Calculated properties

We ran G0W0@HSE06 on Cs<sub>5</sub>Li<sub>3</sub>Al<sub>6</sub>TiF<sub>30</sub> (Cm) (start: HSE06) and found that its least direct gap by G0W0 from HSE06 is 10.34 eV and its excess of the least direct gap over the band gap by G0W0 from HSE06 is 0.02 eV.
When HfTaCr (Imma) is calculated with r2SCAN meta-GGA, the resistivity times mean free path along worst axis is 14.0 ×10⁻¹⁶ Ω m².